PBE+D3(BJ) predicts that AsSbSTe2 (R3m, no. 160) has a volume of the conventional unit cell (hexagonal axes) of 397.1 Å³ and a number of formula units Z of 3.
GGA-PBE predicts that NbP (P-6m2, no. 187) has a volume of the conventional unit cell (2 atoms) of 32.15 Å³ and a volume per atom of 16.07 Å³.
r²SCAN gives MgTa2O6 (Pmn2_1, no. 31) a volume of the conventional unit cell of 212.0 Å³ and a number of atoms in the cell of 18.
r2SCAN+rVV10 gives Ba3CrS5 (P63/mcm) a volume of the conventional unit cell (18 atoms) of 439.7 Å³.
r²SCAN predicts that IrNi2Cu2Al5 (Cm) has a volume of the conventional unit cell (Z = 2) of 274.1 Å³.
PET-OMat-S (machine-learned potential) predicts that Zr2Nb2Fe4As3P (Pm, no. 6) has a volume of the conventional unit cell (12 atoms) of 172.3 Å³.
SCAN gives Fr2SnH6 (P-3m1, no. 164) a volume of the conventional unit cell of 170.8 Å³ and a number of formula units Z of 1.
rev-vdW-DF2 predicts that WAsBr (Pm, no. 6) has a volume of the conventional unit cell (12 atoms) of 255.8 Å³.
GGA-PBEsol gives In4AlSb4As (R3m, no. 160) a volume of the conventional unit cell (hexagonal axes) of 967.3 Å³ and a number of atoms in the cell of 30.
PET-MAD-S 1.6 (machine-learned potential) predicts that Ga4N3As (P3m1) has a volume of the conventional unit cell of 109.5 Å³ and a number of atoms in the cell of 8.
r2SCAN+rVV10 gives La3YTe6 (R3, no. 146) a volume of the conventional unit cell (hexagonal axes) of 1186 Å³, a number of atoms in the cell of 30 and a volume per atom of 39.53 Å³.
r2SCAN+rVV10 predicts that TlHg2AsBr2 (I-42d) has a volume of the conventional unit cell of 742.3 Å³, a number of atoms in the cell of 24 and a volume per atom of 30.93 Å³.
MACE-MPA-0 (machine-learned potential) gives In4PAsSb2 (I-4, no. 82) a volume of the conventional unit cell of 507.6 Å³ and a number of atoms in the cell of 16.
r2SCAN+rVV10 predicts that orthorhombic BaCl2 (Pnma, no. 62) has a volume of the conventional unit cell of 346.8 Å³ and a number of formula units Z of 4.
LDA gives CuGa2AsS2 (I-4m2) a volume of the conventional unit cell of 234.0 Å³, a number of atoms in the cell of 12 and a volume per atom of 19.50 Å³.
r²SCAN predicts that YNiGeSi (Cmcm, no. 63) has a volume of the conventional unit cell (16 atoms) of 268.3 Å³.
MACE-MPA-0 (machine-learned potential) gives Al2S3 (Pbcn, no. 60) a volume of the conventional unit cell (20 atoms) of 344.7 Å³.
WC gives Mg2Hg4Se3S3 (P1, no. 1) a volume of the conventional unit cell of 316.6 Å³ and a number of formula units Z of 1.
MACE-MPA-0 (machine-learned potential) gives Co2Cu5 (Immm, no. 71) a volume of the conventional unit cell (Z = 2) of 163.0 Å³.
LDA predicts that wolframite-type MgWO4 (P2/c, no. 13) has a volume of the conventional unit cell (12 atoms) of 128.0 Å³.
r2SCAN+rVV10 gives RbV2S2F (P4/mmm, no. 123) a volume of the conventional unit cell of 118.1 Å³ and a number of atoms in the cell of 6.
r2SCAN+U predicts that Li5Ni2F12 (R3, no. 146) has a volume of the conventional unit cell (hexagonal axes, Z = 3) of 543.8 Å³.
GGA-PBE predicts that Tm2Ir3PtB4 (C2, no. 5) has a volume of the conventional unit cell (20 atoms) of 292.2 Å³.
r²SCAN gives Ca3Ga3Al (Imm2, no. 44) a volume of the conventional unit cell of 344.5 Å³ and a number of atoms in the cell of 14.